Formula; Space group; Method; Result
monoclinic Nb₂Se₃; #12; r2SCAN; "magnetic polarization J 0.011 T; electron spin polarisation at ε_F -14 %"
monoclinic Ag₂IrF₈; #12; r2SCAN+rVV10; "magnetic polarization J 0.23 T; electron spin polarisation at ε_F -100 %"
monoclinic CaMg₁₄Co; #6; r2SCAN; "magnetic polarization J 0.051 T; electron spin polarisation at ε_F -1 %"
cubic Rb₂MnF₆; -; r2SCAN+U; magnetic polarization J 0.23 T
hexagonal MnFeGa; #194; r2SCAN; "magnetic polarization J 1.75 T; electron spin polarisation at ε_F 70 %"
Nb12O29; C2/m; r2SCAN; "magnetic polarization J 0.029 T; electron spin polarisation at ε_F 57 %"
monoclinic UCl₃·6H₂O; #13; r2SCAN+rVV10; magnetic polarization J 0.14 T